Within r2SCAN meta-GGA, Y2Pt9Al (Cmmm) is found to have a N(E<sub>F</sub>) of 0.49 per eV per atom.

Mg2RhPd (P4/mmm) was studied in r2SCAN meta-GGA, where its N(E<sub>F</sub>) equals 0.26 per eV per atom.

Within r2SCAN meta-GGA, tetragonal SnMnCr<sub>2</sub>N (P4/mmm) is found to have a N(E<sub>F</sub>) of 0.41 per eV per atom.

tetragonal Al<sub>3</sub>ZnTi<sub>4</sub> (P4/mmm) was studied in r2SCAN meta-GGA, where its N(E<sub>F</sub>) equals 0.58 per eV per atom.

Within r2SCAN meta-GGA, monoclinic Co<sub>4</sub>Ti<sub>2</sub>Zr<sub>3</sub> (C2/m) is found to have a N(E<sub>F</sub>) of 0.70 per eV per atom.

Fe3Ni12Pt (P4/mmm) was studied in r2SCAN meta-GGA, where its N(E<sub>F</sub>) equals 0.74 per eV per atom.

LaYAuZn (P4mm) was studied in r2SCAN meta-GGA, where its N(E<sub>F</sub>) equals 0.59 per eV per atom.

Within r2SCAN meta-GGA, orthorhombic AuRh<sub>2</sub>La<sub>2</sub>Si<sub>3</sub> (Amm2) is found to have a N(E<sub>F</sub>) of 0.52 per eV per atom.

orthorhombic Cu<sub>4</sub>LaCa (Immm) was studied in r2SCAN meta-GGA, where its N(E<sub>F</sub>) equals 0.60 per eV per atom.

tetragonal Sn<sub>3</sub>Pt<sub>4</sub>RhLa<sub>2</sub> (P-4m2) was studied in r2SCAN meta-GGA, where its N(E<sub>F</sub>) equals 0.55 per eV per atom.

tetragonal Ba<sub>2</sub>SbO<sub>4</sub> (I4/mmm) was studied in r2SCAN meta-GGA, where its N(E<sub>F</sub>) equals 0.093 per eV per atom.

Y2MnC2 (#62) was studied in r2SCAN meta-GGA, where its N(E<sub>F</sub>) equals 0.25 per eV per atom.

U3Ni2P4 (C2/m) was studied in r2SCAN meta-GGA, where its N(E<sub>F</sub>) equals 0.73 per eV per atom.

tetragonal Rh<sub>6</sub>MnHf (P4/mmm) was studied in r2SCAN meta-GGA, where its N(E<sub>F</sub>) equals 0.88 per eV per atom.

ScZr4Zn (C2/c) was studied in r2SCAN meta-GGA, where its N(E<sub>F</sub>) equals 1.00 per eV per atom.

orthorhombic Au<sub>8</sub>NiMg<sub>2</sub> (Immm) was studied in r2SCAN meta-GGA, where its N(E<sub>F</sub>) equals 0.36 per eV per atom.

Within r2SCAN meta-GGA, YPtCuSn2 (I-4m2) is found to have a N(E<sub>F</sub>) of 0.35 per eV per atom.

Pt6Cu5In (P2/m) was studied in r2SCAN meta-GGA, where its N(E<sub>F</sub>) equals 0.41 per eV per atom.

monoclinic Pd<sub>2</sub>Ni<sub>3</sub>Ti<sub>4</sub> (C2/m) was studied in r2SCAN meta-GGA, where its N(E<sub>F</sub>) equals 0.77 per eV per atom.

Within r2SCAN meta-GGA, orthorhombic InCu<sub>10</sub>Ca (Pmmm) is found to have a N(E<sub>F</sub>) of 0.35 per eV per atom.

Within r2SCAN meta-GGA, tetragonal Al<sub>2</sub>PtNi (P4/mmm) is found to have a N(E<sub>F</sub>) of 0.36 per eV per atom.

Within r2SCAN meta-GGA, tetragonal CrW<sub>2</sub>V (P4/mmm) is found to have a N(E<sub>F</sub>) of 0.39 per eV per atom.

Sr2Mg3Zn4Al (P-4m2) was studied in r2SCAN meta-GGA, where its N(E<sub>F</sub>) equals 0.52 per eV per atom.

trigonal RhEuTeO<sub>6</sub> (P-31c) was studied in r2SCAN meta-GGA, where its N(E<sub>F</sub>) equals 0.35 per eV per atom.

Within r2SCAN meta-GGA, orthorhombic Zr<sub>3</sub>MgN (Pmmm) is found to have a N(E<sub>F</sub>) of 0.48 per eV per atom.

BaSrCuGe (R3m) was studied in r²SCAN+rVV10, where its N(E<sub>F</sub>) equals 0.67 per eV per atom.

Within r²SCAN+U, Ag3MnO4 (C2/m) is found to have a N(E<sub>F</sub>) of 0.27 per eV per atom.

Within r²SCAN+rVV10, La2SiTe (R-3m) is found to have a N(E<sub>F</sub>) of 0.10 per eV per atom.

Within r2SCAN meta-GGA, orthorhombic Cu<sub>2</sub>MgY<sub>2</sub> (Cmmm) is found to have a N(E<sub>F</sub>) of 0.72 per eV per atom.

tetragonal InAu<sub>4</sub>MgY<sub>2</sub> (P4/mmm) was studied in r2SCAN meta-GGA, where its N(E<sub>F</sub>) equals 0.44 per eV per atom.

Within r2SCAN meta-GGA, orthorhombic Ir<sub>3</sub>FeCr<sub>2</sub> (Cmmm) is found to have a N(E<sub>F</sub>) of 0.64 per eV per atom.

Ti3InC2 (P63/mmc) was studied in r2SCAN meta-GGA, where its N(E<sub>F</sub>) equals 0.27 per eV per atom.